First-principles data

r²SCAN, from the optical spectrum run on CaTm5MgS8 (calcium thulium magnesium sulfide) (P42/mmc) finished: plasma energy of the free electrons = 3.69 eV
r²SCAN, from the optical spectrum run on Pa3Ru7P4 (protactinium ruthenium phosphide) (C2/m) finished: plasma energy of the free electrons = 2.24 eV